In3GaAl2Sb5P (Cm) by MS0 → unit cell volume (Z = 2) 729.6 Å³, volume per atom 30.40 Å³
AgCuAuSn (F-43m) by LDA → unit cell volume (16 atoms) 265.7 Å³
Ga4AlP2As3 (Cm) by r2SCAN → unit cell volume 434.7 Å³, number of formula units Z 2
CaRuPdIn (F-43m) by HSE06 → unit cell volume 289.9 Å³, number of formula units Z 4, volume per atom 18.12 Å³
MgTiPdIn (F-43m) by PBEsol → unit cell volume (16 atoms) 277.3 Å³
GeSc2Te4 (I-4m2) by MACE-MPA-0 (machine-learned potential) → unit cell volume 414.7 Å³, number of formula units Z 2
Ba2ZnSn (Fm-3m) by PBEsol+D3(BJ) → unit cell volume 525.1 Å³, number of formula units Z 4
TaNi4Zn (F-43m) by LDA → unit cell volume (24 atoms) 277.0 Å³, volume per atom 11.54 Å³
TiV2ReHg2 (P4/nmm) by r2SCAN → unit cell volume (Z = 2) 209.0 Å³
Sn2SiGeO8 (Pm) by rigid-ion Morse (force field) → unit cell volume 124.5 Å³, number of formula units Z 1
Mg3Mo3O8 (P2_1) by r2SCAN+U → unit cell volume 651.3 Å³, number of atoms in the cell 56
GdGaAl (P6_3/mmc) by r2SCAN → unit cell volume (6 atoms) 131.0 Å³
Cu3AsTe4 (Pmn2_1) by PET-OMat-S (machine-learned potential) → unit cell volume 435.0 Å³, number of formula units Z 2
Pr2Mn6Fe11B3 (R-3m) by PBE → unit cell volume (hexagonal axes, Z = 3) 839.5 Å³, volume per atom 12.72 Å³
YIn2Sn (P4/mmm) by r2SCAN → unit cell volume 100.2 Å³, number of formula units Z 1
BaMgAg (P4/nmm) by r2SCAN+rVV10+SOC → unit cell volume (6 atoms) 186.1 Å³
Sr2MgPd4P3 (P-4m2) by r2SCAN → unit cell volume 185.5 Å³, number of formula units Z 1, volume per atom 18.55 Å³
InAl2GaAsP3 (Pm) by r2SCAN → unit cell volume 178.3 Å³, number of formula units Z 1
PtNiCuAl3 (P4mm) by HSE12 → unit cell volume (6 atoms) 78.50 Å³
Hf2SnSe6 (P-31m) by r2SCAN+D3(BJ) → unit cell volume (9 atoms) 232.3 Å³
Pb2HfZrO6 (P4/mmm) by PBE → unit cell volume 145.3 Å³, number of formula units Z 1
Cs2HgFe(CN)6 (Fm-3m) by r2SCAN+rVV10 → unit cell volume 1247 Å³, number of formula units Z 4
NaFeSe2 (Pna2_1) by r2SCAN → unit cell volume (16 atoms) 423.2 Å³
Hg2TeI2 (P2_1) by HSE06 → unit cell volume (Z = 2) 412.5 Å³